Simulation summary

compound  space group  system  functional  remark  paramagnet's gap in DMFT's optics [eV]  reflectance at 633 nm by DMFT [%]  absorption coefficient at 633 nm by DMFT [per μm]  weight of the conductivity under 0.5 eV by DMFT, as a share of the bands' [%]  solar absorptance of a metal's flat surface by DMFT [%]  daylight transmittance of a metal's 10 nm film by DMFT [%]
NiVO3  P-1  double counting: following, bands: r2scan, kelvin: 600, wavelength: 633  r²SCAN+DMFT at 600 K with no U on the anions  as a metal, which may be false  0.0  20  9.2  24  79  66